Calculated properties

Crystal  Space group  System  Method  Remark  Result
BaSe$_4$Tm$_2$  Pnma  -  HSE06  4f levels left out  theoretical band gap 2.10 eV
ZrCuIn  P63mc  -  r²SCAN  -  states at the Fermi level per eV per atom of its element (Zr 4d) 0.54; states at the Fermi level per eV per atom of its element (Cu 3d) 0.076; states at the Fermi level per eV per atom of its element (In 5s) 0.002; states at the Fermi level per eV per atom of its element (In 5p) 0.13
CrOF  Pmn21  -  r²SCAN+U+rVV10  -  largest atomic moment 2.31 μB; magnetisation 0.00 T; lead of parallel spins over the best other order -10 meV per magnetic atom
C$_{14}$H$_{14}$N$_8$S$_4$  P2$_1$/c  -  r²SCAN+rVV10  -  mean Bader charge (C) 0.32 e; mean Bader charge (H) 0.26 e; mean Bader charge (N) -1.08 e; mean Bader charge (S) 0.12 e
AuTi$_2$V  P4/mmm  -  r²SCAN+SOC  -  orbital moments (spins along c, V) -0.019 μB; orbital moments (spins along a, Ti) 0.002 μB; orbital moments (spins along a, V) -0.020 μB
Ba$_3$O$_7$Sr$_4$  Immm  neutral O vacancy, site 4j at 0.5 0 0.07, O-rich  r²SCAN  -  unrelaxed formation energy 6.86 eV
BF$_6$K$_2$  Cm  -  r²SCAN+D4  -  density of states within about 0.4 eV of the Fermi level 0.289 states/eV per atom
O$_5$SiSnSr  C2/c  -  r²SCAN shifted to the HSE06 gap  -  onset of direct absorption at 1 per μm 5.68 eV; theoretical onset above band gap 0.62 eV; onset of direct absorption at 10 per μm 6.35 eV; direct absorption at 589 nm 0.00 per μm; efficiency of an ideal solar cell 0.5 μm thick by direct absorption 0.0 %
BaGe$_2$MnS$_6$  C2/c  -  r²SCAN  -  elastic constant (C11) 82.0 GPa; elastic constant (C12) 30.2 GPa; elastic constant (C13) 29.6 GPa; elastic constant (C22) 71.8 GPa; elastic constant (C23) 32.0 GPa; elastic constant (C33) 82.6 GPa
zinc-blende CdTe  F-43m  P on Te's site next to P on Te's site  r²SCAN  a lower state of P_Te–P_Te(+1) may be missing  transition level above valence band (+2/+1) -0.19 eV; transition level above valence band (+1/-2) 0.22 eV
Ba3NbTi2O9  P-3m1  neutral Ti vacancy, 30-atom cell  MS-PBEl  -  density of states within about 0.4 eV of the Fermi level 0.592 states/eV per atom
AlCo$_2$Zr$_2$  P4/mbm  -  r²SCAN  -  interband ε2 (3 eV) 19; interband ε2 (5 eV) 9.0
In2SnTe  I-42d  -  HSE06+SOC  -  undoped Seebeck coefficient with scattering by density of states (300 K) -251 μV/K; undoped Seebeck coefficient with scattering by density of states (600 K) -112 μV/K; undoped Seebeck coefficient with scattering by density of states (900 K) -77 μV/K
monoclinic Cu$_2$SiS$_3$ (010) deposited on cubic Si (100)  -  -  r²SCAN+rVV10  -  work of separation 1.22 J/m²; shortest distance across 2.17 Å; interface dipole 0.44 eV
Hf$_4$Mo$_3$  R$\bar{3}$m  on the lattice of Nb4Mo3  r²SCAN  -  bulk modulus 219 GPa
BaGe$_2$InSe$_6$  C2/c  -  r²SCAN+rVV10  -  quadrupole coupling size (In) 93.1 MHz; highest NQR line (In) 14.8 MHz; field gradient Vzz (Ge) 5.43 ×10²¹ V/m²; field gradient's asymmetry (Ge) 0.16; quadrupole coupling size (Ge) 25.7 MHz; highest NQR line (Ge) 4.28 MHz